Simulation summary

1. NbV3O10 [P-4m2, #115]: r2SCAN and r2SCAN+rVV10 ordinary index of refraction n_o (E ⊥ c) 2.489, n (E ∥ c) 1.858
2. SrPdP [P63/mmc]: DFT-r2SCAN mean on-site interatomic force constant (IFC) for Sr 68 N/m, mean on-site interatomic force constant (IFC) for Pd 105 N/m, mean on-site interatomic force constant (IFC) for P 110 N/m
3. TiTaNb2W4 [C2/m, #12]: AM05 electronic DOS in a window of about ±0.2 eV centered on the Fermi energy 0.992 states/eV per atom
4. Eu3P6O6N8 [P-3]: DFT-r2SCAN formation energy relative to the convex hull 0.0 meV atom⁻¹, cohesive energy (E_coh) 5.31 eV/atom, D_calc 5.09 g cm⁻³
5. Ba3CoTa2O9 [P-3m1]: r2SCAN+U shifted to the HSE06 gap refractive index perpendicular to the c axis at 589 nm 2.15, n_c(589 nm) 2.14
6. NaNbCl6 [P21/c, #14]: r2SCAN+rVV10 density-of-states mass m_d* for holes 4.5 m0, N_V (300 K) 2.4e+20 per cm³, splitting of the top two valence bands 0.00 eV
7. Sr2CuO2ICl [I4mm, #107]: r2SCAN+rVV10 formation energy relative to the convex hull 9 meV atom⁻¹, cohesive energy (E_coh) 4.58 eV/atom, D_calc 5.10 g cm⁻³, E_form (SOC) -2.218 eV/atom
8. orthorhombic YF3, S interstitial migration, charge state -2: DFT-HSE06 (1 0 0) in-plane migration barrier 1.02 eV
9. FeRhPt2 [P4/mmm, #123]: DFT-r2SCAN m(Fe) 3.33 μB, m(Rh) 1.01 μB, m(Pt) 0.45 μB
10. cubic Y2O3 [Ia-3, #206], Ca–vacancy complex (CaY–VY): DFT-HSE06 (remark: Ca_Y–v_Y(+2) can rearrange into a lower defect; the host may rearrange around Ca_Y–v_Y(+2); the host may rearrange around Ca_Y(+1); the host may rearrange around v_Y(+2); a lower state of v_Y(+2) may be missing) pairing energy (Fermi level at the host's own trapped hole's level, energy released on pairing) 0.21 eV
11. VS2 [R3m, #160]: r2SCAN+rVV10 average volume per atom 17.6 Å³ per atom
12. Sc2ZnO4 [R3m, #160]: rigid-ion Morse (force field) lowest zone-center optical phonon frequency (negative if imaginary) 117.6 cm-1